Calculated properties

r²SCAN+rVV10 gives orthorhombic ZrGeTe$_4$ (Cmc2$_1$) a tellurium 5s band centre (filled states only, valence band top at zero) of -11.21 eV, a Te 5p electron count per atom (filled states) of 4.2 and a tellurium 5p band centre (filled states only, valence band top at zero) of -2.82 eV. r²SCAN+rVV10 predicts that monoclinic Bi$_8$K$_2$S$_{13}$ (C2/m) has a sulfur 3p band centre (filled states only, valence band top at zero) of -2.01 eV. r²SCAN+rVV10 gives cubic Sn$_3$CaCs$_4$Cl$_{12}$ (Im$\bar{3}$m) a chlorine 3p band centre (filled states only, valence band top at zero) of -3.72 eV. r²SCAN+rVV10 predicts that monoclinic Ba$_2$GeBr$_6$ (P2$_1$/c) has a bromine 4p band centre (filled states only, valence band top at zero) of -2.21 eV. r²SCAN+U gives Rb2LiNpCl6 (C2/m) a chlorine 3p band centre (filled states only, valence band top at zero) of -3.20 eV. r²SCAN+rVV10 gives orthorhombic PuHgCsSe$_3$ (Cmcm) a plutonium 5f band centre (filled states only, valence band top at zero) of -0.76 eV, a Se 4p electron count per atom (filled states) of 4.7 and a selenium 4p band centre (filled states only, valence band top at zero) of -2.60 eV. r²SCAN+rVV10 predicts that tetragonal SnCsBr$_3$ has a bromine 4p band centre (filled states only, valence band top at zero) of -3.75 eV. r²SCAN+rVV10 gives trigonal Pd$_3$As$_2$S$_8$ (P$\bar{3}$m1) a sulfur 3p band centre (filled states only, valence band top at zero) of -2.94 eV. r²SCAN+U+rVV10 predicts that Pb3MnBr6Cl2 (C2/m) has a bromine 4p band centre (filled states only, valence band top at zero) of -1.73 eV, a Cl 3p electron count per atom (filled states) of 5.5 and a chlorine 3p band centre (filled states only, valence band top at zero) of -2.16 eV. DFT-r2SCAN gives monoclinic Ga$_2$Ag$_2$SeS$_3$ (C2) a selenium 4p band centre (filled states only, valence band top at zero) of -2.68 eV, a S 3p electron count per atom (filled states) of 4.7 and a sulfur 3p band centre (filled states only, valence band top at zero) of -3.19 eV. r²SCAN+rVV10 gives monoclinic ScLaNa$_2$Te$_4$ (P2/m) a tellurium 5s band centre (filled states only, valence band top at zero) of -10.16 eV, a Te 5p electron count per atom (filled states) of 4.8 and a tellurium 5p band centre (filled states only, valence band top at zero) of -1.76 eV. r²SCAN+U predicts that trigonal PuMnCsCl$_6$ (P312) has a plutonium 5f band centre (filled states only, valence band top at zero) of -0.55 eV, a Cl 3p electron count per atom (filled states) of 5.5 and a chlorine 3p band centre (filled states only, valence band top at zero) of -2.77 eV.